{"compound": "FePtAl2", "space_group": "P4/mmm", "method": "mBEEF", "conventional cell volume (Z = 1) [Å³]": 50.09, "volume per atom [Å³]": 12.52}
{"compound": "CuCr4Se8", "space_group": "F-43m", "method": "DFT-r2SCAN", "unit cell volume [Å³]": 1074, "number of atoms in the cell": 52}
{"compound": "CoPt2Al", "space_group": "R3m", "method": "PET-OMat-S (machine-learned potential)", "unit cell volume (hexagonal axes) [Å³]": 169.9, "number of formula units Z": 3, "volume per atom [Å³]": 14.16}
{"compound": "Cs2KCu3P2", "space_group": "R-3m", "method": "r2SCAN+rVV10", "volume of the unit cell (hexagonal axes, 24 atoms) [Å³]": 649.0}
{"compound": "Ca3NF3", "space_group": "Pm-3m", "method": "DFT-PBE", "conventional cell volume (Z = 1) [Å³]": 111.4, "volume per atom [Å³]": 15.92}
{"compound": "Ru4Ni2AlGa5", "space_group": "I4mm", "method": "PET-OMat-S (machine-learned potential)", "volume of the conventional unit cell [Å³]": 321.3, "number of formula units Z": 2, "volume per atom [Å³]": 13.39}
{"compound": "Ba2PdCuAl6", "space_group": "R-3m", "method": "HISS", "volume of the unit cell (hexagonal axes, 30 atoms) [Å³]": 681.4}
{"compound": "TiMo6", "space_group": "R-3m", "method": "DFT-PBEsol", "unit-cell volume (hexagonal axes) [Å³]": 321.0, "number of atoms in the cell": 21, "volume per atom [Å³]": 15.28}
{"compound": "CoPtSi4", "space_group": "P4/mmm", "method": "MACE-MPA-0 (machine-learned potential)", "unit-cell volume (Z = 1) [Å³]": 87.31, "volume per atom [Å³]": 14.55}
{"compound": "Cs2HfCl4Br2", "space_group": "C2/m", "method": "DFT-PBEsol", "cell volume [Å³]": 571.7, "number of formula units Z": 2, "volume per atom [Å³]": 31.76}
{"compound": "ZrNbB2", "space_group": "Amm2", "method": "DFT-r2SCAN", "cell volume V [Å³]": 99.60, "number of formula units Z": 2}
{"compound": "CsLaRh4Si4", "space_group": "P4/mmm", "method": "DFT-r2SCAN", "unit cell volume [Å³]": 210.9, "number of atoms in the cell": 10}
{"compound": "A15 V3Au", "space_group": "Pm-3n", "method": "DFT-PBEsol", "unit-cell volume [Å³]": 112.4, "number of atoms in the cell": 8, "volume per atom [Å³]": 14.04}
{"compound": "IrSn2", "space_group": "Fm-3m", "method": "PET-OMat-S (machine-learned potential)", "cell volume V [Å³]": 266.1, "number of atoms in the cell": 12, "volume per atom [Å³]": 22.18}
{"compound": "Tl4CdNb2O8", "space_group": "P-1", "method": "DFT-HSE06", "cell volume V (Z = 3) [Å³]": 990.0, "volume per atom [Å³]": 22.00}
{"compound": "beta-Li3PO4", "space_group": "Pmn21", "method": "DFT-r2SCAN", "volume of the conventional unit cell [Å³]": 153.6, "number of atoms in the cell": 16, "volume per atom [Å³]": 9.600}